Task: estimate the a learned potential, harmonic, at constant volume, on a structure that the potential relaxed and DFT didn't result for BeLiN in P2₁/c.
Answer: harmonic heat capacity at 298 K by a learned potential 43.8 J/(mol K)

Task: estimate the a learned potential, harmonic, at constant volume, on a structure that the potential relaxed and DFT didn't result for AuK₃CsSb in Cmcm (element: Cs).
Answer: harmonic heat capacity at 298 K by a learned potential 147.6 J/(mol K)

Task: estimate the a learned potential, harmonic, at constant volume, on a structure that the potential relaxed and DFT didn't result for AlCoSi in Pnma.
Answer: harmonic heat capacity at 298 K by a learned potential 63.0 J/(mol K)

Task: estimate the PET-OMat, harmonic, at constant volume, on a structure that the potential relaxed and DFT didn't result for MnCo2B in Pnma.
Answer: harmonic heat capacity at 298 K by a learned potential 83.6 J/(mol K)

Task: estimate the a learned potential, harmonic, at constant volume, on a structure that the potential relaxed and DFT didn't result for La3SbSe3 in C2.
Answer: harmonic heat capacity at 298 K by a learned potential 169.4 J/(mol K)

Task: estimate the a learned potential, harmonic, at constant volume, on a structure that the potential relaxed and DFT didn't result for chalcopyrite CdSnP2 in I-42d.
Answer: harmonic heat capacity at 298 K by a learned potential 90.0 J/(mol K)

Task: estimate the a learned potential, harmonic, at constant volume, on a structure that the potential relaxed and DFT didn't result for SnAg₂SrSe₄ in I222 (element: Sr).
Answer: harmonic heat capacity at 298 K by a learned potential 192.8 J/(mol K)

Q: What does a learned potential, harmonic, at constant volume, on a structure that the potential relaxed and DFT didn't give for Ruddlesden-Popper TiSr₂O₄?
A: The harmonic heat capacity at 298 K by a learned potential is 142.1 J/(mol K).
In the lab, TiSr2O4 (I4/mmm) shows a heat capacity of 34.34 cal/(mol K) (298 K).

Task: estimate the PET-MAD, harmonic, at constant volume, on a structure that the potential relaxed and DFT didn't result for YLiSb₂ in P4/nmm.
Answer: harmonic heat capacity at 298 K by a learned potential 93.6 J/(mol K)

Task: estimate the a learned potential, harmonic, at constant volume, on a structure that the potential relaxed and DFT didn't result for BaMg2P2 in P-3m1 (element: Ba).
Answer: harmonic heat capacity at 298 K by a learned potential 113.5 J/(mol K)

Q: What does a learned potential, harmonic, at constant volume, on a structure that the potential relaxed and DFT didn't give for AlLiSiO₄ in I4̄?
A: The harmonic heat capacity at 298 K by a learned potential is 109.2 J/(mol K).
Experimentally, AlLiSiO4 (β-eucryptite) has a heat capacity of 113.3 J/(mol K) (298 K).

Task: estimate the a learned potential, harmonic, at constant volume, on a structure that the potential relaxed and DFT didn't result for Cu₄YLu₅ in P4/mmm (element: Y).
Answer: harmonic heat capacity at 298 K by a learned potential 244 J/(mol K)

Task: estimate the a learned potential, harmonic, at constant volume, on a structure that the potential relaxed and DFT didn't result for Be₃P₂ in P4₂/nmc.
Answer: harmonic heat capacity at 298 K by a learned potential 93.0 J/(mol K)

Q: What does a learned potential, harmonic, at constant volume, on a structure that the potential relaxed and DFT didn't give for Cu₈Sr₄P₁₅ in C2/c (element: Sr)?
A: The harmonic heat capacity at 298 K by a learned potential is 602 J/(mol K).

Q: What does a learned potential, harmonic, at constant volume, on a structure that the potential relaxed and DFT didn't give for Ca3In2P4 in Pnnm?
A: The harmonic heat capacity at 298 K by a learned potential is 206.1 J/(mol K).

Q: What does a learned potential, harmonic, at constant volume, on a structure that the potential relaxed and DFT didn't give for Bi₃Tm₂Tl₅Te₁₀ in Cmcm (element: Tl)?
A: The harmonic heat capacity at 298 K by a learned potential is 492 J/(mol K).